Computed values

Within SevenNet-0 (machine-learned potential), Ta$_{4}$VC$_{2}$N$_{3}$ in P3m1 is found to have a lowest zone-center optical phonon frequency (negative if imaginary) of 39.81 cm⁻¹.
Within r2SCAN meta-GGA, SrBe2P2 in P-3m1 is found to have a lowest zone-center optical phonon frequency (negative if imaginary) of 136.7 cm⁻¹, an average lattice thermal conductivity at 300 K of 14.92 W/(m·K), an in-plane (⊥ c) lattice thermal conductivity at 300 K of 17.37 W/(m·K) and an average κ$_{L}$ at 300 K (isotopically pure) of 14.99 W/(m·K).